Calculated properties

Compound  Space group  Functional  Screening wavenumber [Å⁻¹]
LiAl₂PS₂  Cmc2₁  a fit to the RPA's screening (on r²SCAN's bands)  1.21
Zn3TeS2  Cmc21  a fit to the RPA's screening (on r²SCAN's bands)  1.25
KAuS  Cmcm  a fit to the RPA's screening (on r²SCAN's bands)  1.21
Sr₃Ti₂Ge(BO₃)₆  P-1  a fit to the RPA's screening (on r²SCAN's bands)  1.42